DFT results

At the DFT-r2SCAN level, BaSr₆Mg₆ [Immm] shows an energy above the hull (EAH) of 90 meV/atom, a cohesive energy of 1.76 eV/atom, an electronic DOS g(EF) of 1.03 per eV per atom, a Sommerfeld constant without mass enhancement of 31.5 mJ/(mol K²) and a density of 2.59 g/cm^3.

According to r²SCAN+rVV10, amorphous silicon aluminum oxide (Si₀.₇₉Al₀.₂₁O₁.₈₉₅) (remark: a learned potential made the glass) has a vibrational entropy S_vib at 300 K of 1.70 k_B per atom and a zero-point energy of 102 meV/atom.

According to DFT-r2SCAN, Ca2GaAl [Cmcm] has an energy above the hull (EAH) of 19 meV/atom, a cohesive energy of 3.05 eV/atom, an electronic DOS g(EF) of 0.53 per eV per atom, a Sommerfeld constant without mass enhancement of 4.96 mJ/(mol K²) and a density of 2.99 g/cm^3.

At the DFT-r2SCAN level, Sc₂MgS [R3m] shows an energy above the hull (EAH) of 77 meV/atom, a cohesive energy of 4.18 eV/atom, an electronic DOS g(EF) of 0.75 per eV per atom, a Sommerfeld constant without mass enhancement of 7.08 mJ/(mol K²) and a density of 2.78 g/cm^3.

At the r²SCAN, harmonic, at constant volume level, SrPd [Cmcm] shows a harmonic heat capacity CV at 298 K (r2SCAN) of 49.0 J/(mol K).

According to DFT-r2SCAN, Ba₆Ga₂O [P2₁/c] has an energy above the hull (EAH) of 17 meV/atom, a cohesive energy of 3.13 eV/atom, an electronic DOS g(EF) of 0.75 per eV per atom, a Sommerfeld constant without mass enhancement of 15.93 mJ/(mol K²) and a density of 4.68 g/cm^3.

At the DFT-r2SCAN level, IrPtGe₄ [I4₁/amd] shows an energy above the hull (EAH) of 29 meV/atom, a cohesive energy of 5.00 eV/atom, an electronic DOS g(EF) of 0.20 per eV per atom, a Sommerfeld constant without mass enhancement of 2.88 mJ/(mol K²), a density of 10.66 g/cm^3 and a spin-orbit-corrected formation energy per atom of -0.268 eV/atom.

According to DFT-r2SCAN, gittinsite (CaZrSi₂O₇) has a S_vib at 100 K of 40 J/(mol K), a S_vib at 200 K of 111 J/(mol K), a S_vib at 298 K of 177 J/(mol K), a S_vib at 600 K of 328 J/(mol K) and a S_vib at 1000 K of 456 J/(mol K).

According to DFT-r2SCAN, NiGe₄ [I4/mmm] has an energy above the hull (EAH) of 194 meV/atom, a cohesive energy of 3.95 eV/atom, an electronic DOS g(EF) of 0.39 per eV per atom, a Sommerfeld constant without mass enhancement of 4.55 mJ/(mol K²) and a density of 6.78 g/cm^3.

According to DFT-r2SCAN, Mn₂Fe₂Ni₂GaAl [P4̄m2] has an energy above the hull (EAH) of 112 meV/atom, a cohesive energy of 4.15 eV/atom, an electronic DOS g(EF) of 0.58 per eV per atom, a Sommerfeld constant without mass enhancement of 10.88 mJ/(mol K²) and a density of 7.53 g/cm^3.

At the DFT-r2SCAN level, Pd₆CuSe₂ [Fmmm] shows an energy above the hull (EAH) of 98 meV/atom, a cohesive energy of 3.85 eV/atom, an electronic DOS g(EF) of 0.38 per eV per atom, a Sommerfeld constant without mass enhancement of 8.01 mJ/(mol K²) and a density of 10.37 g/cm^3.

According to r²SCAN+rVV10, Ba2LaMnSe5 [Cmc21] has an isochoric molar heat capacity at 50 K of 108.9 J/(mol K), an isochoric molar heat capacity at 100 K of 177.3 J/(mol K), an isochoric molar heat capacity at 200 K of 210.6 J/(mol K), an isochoric molar heat capacity at 298 K of 217.8 J/(mol K), an isochoric molar heat capacity at 600 K of 223.2 J/(mol K) and an isochoric molar heat capacity at 1000 K of 224.1 J/(mol K).

According to PBEsol+DMFT, VMo₃S₇Se [P3m1] has an electronic heat capacity coefficient of 12.31 mJ/(mol K²).

According to PBEsol+DMFT, Ta3Mo2 [R-3m] has an electronic heat capacity coefficient of 9.195 mJ/(mol K²).

At the DFT-r2SCAN level, Hf₂V₂GeSi [P4mm] shows an energy above the hull (EAH) of 0.0 meV/atom, a cohesive energy of 5.84 eV/atom, an electronic DOS g(EF) of 0.37 per eV per atom, a Sommerfeld constant without mass enhancement of 5.28 mJ/(mol K²), a density of 9.61 g/cm^3 and a spin-orbit-corrected formation energy per atom of -0.742 eV/atom.

At the r²SCAN+rVV10 level, TlAg₂TcBr₈ [P1̄] shows an energy above the hull (EAH) of 47 meV/atom, a cohesive energy of 2.80 eV/atom, an electronic DOS g(EF) of 0.10 per eV per atom, a Sommerfeld constant without mass enhancement of 2.9 mJ/(mol K²), a density of 5.65 g/cm^3 and a spin-orbit-corrected formation energy per atom of -0.521 eV/atom.

According to DFT-r2SCAN, Ti₆Nb₂Pd [P1̄] has an energy above the hull (EAH) of 66 meV/atom, a cohesive energy of 5.09 eV/atom, an electronic DOS g(EF) of 1.23 per eV per atom, a Sommerfeld constant without mass enhancement of 26.01 mJ/(mol K²) and a density of 6.31 g/cm^3.

At the PBEsol+DMFT level, Nb₂Os [P3̄m1] shows an electronic heat capacity coefficient of 4.167 mJ/(mol K²).

At the r²SCAN+U level, MgFeGeO₄ [Imma] shows a S_vib at 50 K of 2.8 J/(mol K), a S_vib at 100 K of 18.9 J/(mol K), a S_vib at 200 K of 67.2 J/(mol K), a S_vib at 298 K of 112.7 J/(mol K), a S_vib at 600 K of 216.3 J/(mol K) and a S_vib at 1000 K of 300.3 J/(mol K).

According to PBEsol+DMFT, cubic perovskite BaMoO₃ [Pm3̄m] has an electronic heat capacity coefficient of 8.460 mJ/(mol K²).

According to r²SCAN+rVV10, BaHfSe3 [C2221] has an energy above the hull (EAH) of 61 meV/atom, a cohesive energy of 5.29 eV/atom, an electronic DOS g(EF) of 0.015 per eV per atom, a Sommerfeld constant without mass enhancement of 0.15 mJ/(mol K²), a density of 6.56 g/cm^3 and a spin-orbit-corrected formation energy per atom of -1.881 eV/atom.

At the r²SCAN+rVV10 level, La₆BiAs₅ [C2/m] shows an energy above the hull (EAH) of 22 meV/atom, a cohesive energy of 5.33 eV/atom, an electronic DOS g(EF) of 0.04 per eV per atom, a Sommerfeld constant without mass enhancement of 1.1 mJ/(mol K²), a density of 6.42 g/cm^3 and a spin-orbit-corrected formation energy per atom of -1.728 eV/atom.

According to r²SCAN, harmonic, Sc₅O₅N [C2/m] has a band-edge frequency ratio f_upper/f_lower of the first phononic bandgap calculated with r2SCAN (1 if no gap exists) of 1.03, a zero-point energy (ZPE) calculated with r2SCAN of 66.1 meV/atom and a S_vib(298 K, r2SCAN) of 178 J/(mol K).

At the DFT-r2SCAN level, MnGa3 [Pnma] shows an energy above the hull (EAH) of 77 meV/atom, a cohesive energy of 3.01 eV/atom, an electronic DOS g(EF) of 0.32 per eV per atom, a Sommerfeld constant without mass enhancement of 3.04 mJ/(mol K²) and a density of 6.92 g/cm^3.